BiScSe3 (space group Pnma) by r2SCAN+rVV10 → unit cell volume 531.2 Å³, number of atoms in the cell 20
Pt4 Si1 Sn3 Ti4 (space group P$\bar{4}$3m, cubic) by PET-OMAD-S (machine-learned potential) → unit cell volume 224.2 Å³, number of atoms in the cell 12, volume per atom 18.68 Å³